DFT results

magnesium peroxide (No. 205), titanium atom occupying a magnesium lattice site, 1 in 16 by r²SCAN+rVV10 => net spin moment of the cell 2 μB, largest spin moment on one atom 0.773 μB
Ba2LaBiO6 (No. 12), -1.5% uniaxial strain along [010] by r²SCAN+D4 => theoretical band gap 2.75 eV [experimental value: unstrained Ba2LaBiO6 (monoclinic double perovskite, C2/m): optical gap 1.77 eV (powder, diffuse reflectance)]
SD-Li2PO2N by DFT-r2SCAN => nearest neighbours (P–O) 1.55 Å, nearest neighbours (P–N) 1.63 Å, nearest neighbours (Li–O) 1.95 Å
Sr3CuAg2As3 (No. 155) by DFT-r2SCAN => volume 24.4 Å³/atom
AgBiS2 (R-3m) by DFT-r2SCAN => theoretical least direct gap with spin-orbit coupling 1.11 eV
BeZn3TeS3 (No. 38) by DFT-PBEsol => static dielectric constant 9.4
Mn2Ir2Co2GaSi (No. 115), +1.5% biaxial strain in the (001) plane, other dimensions held by HISS => theoretical band gap 0.00 eV
C15H18ClNO (No. 2) by r²SCAN+rVV10 shifted to the HSE06 gap => refractive index at 589 nm (at 38° from a) 1.61, refractive index at 589 nm (at 28° from b) 1.81, refractive index at 589 nm (at 53° from c) 1.86
Y2SiO5 (Pnma) by DFT-r2SCAN => mean on site force constant (Y) 245 N/m, mean on site force constant (Si) 539 N/m, mean on site force constant (O) 245 N/m
Al7P4Sb3 (R3), neutral Sb vacancy, 42-atom cell, from the pure elements by rVV10 (remark: doubtful: it includes the strain energy of another functional's geometry) => formation energy 2.97 eV
Ca3Y (No. 187) by DFT-r2SCAN => states at the Fermi level 0.52 per eV per atom
amorphous As21Ge15Te49Se15 by r²SCAN+rVV10 (remark: a learned potential made the glass; this method failed its lab check; its conductivities tend to be low) => Allen-Feldman thermal conductivity at 300 K 0.127 W/(m K), thermal diffusivity at 300 K 0.104 mm²/s
Cs2Cl (No. 166), spin-orbit: if heavy by DFT-r2SCAN => resistivity at 300 K of a square wire 8 nm wide in r2SCAN, with any correction for spin-orbit coupling 37.8 μΩ cm
Y6CS5 (No. 12) by DFT-r2SCAN => wavelength (dip in reflectance) 510 nm, reflectance (dip in reflectance) 8 %
Sr3Al2Sn2 (No. 71), valence-band holes by r²SCAN+SOC (remark: The undoped crystal's own electrons and holes change the coefficient by 10 μV/K or more up to 10²¹ per cm³ at 300 K, up to 10²¹ at 600 K and up to 10²¹ at 900 K, and the second set's often at heavier doping and lower temperature too. Those values, of which some even have their sign reversed, hang on the overlap, and on giving electrons and holes the same relaxation time. r2SCAN can close a real gap. HSE06 gives these bands no gap) => Seebeck coefficient at 300 K (doping 1e+18 per cm³) -2 μV/K, Seebeck coefficient at 300 K (doping 1e+19 per cm³) -2 μV/K, Seebeck coefficient at 300 K (doping 1e+21 per cm³) -7 μV/K
CsPtWO6 (No. 74) by DFT-HSE06 => sizes of the largest moments within atomic spheres (O) 0.56 μB, sizes of the largest moments within atomic spheres (Pt) 0.33 μB